Calculated properties

MS2 predicts that bcc Na has a shear wave velocity of 1.54 km s⁻¹. Experimentally, Na (Im-3m) has a transverse speed of sound of 1620 m/s.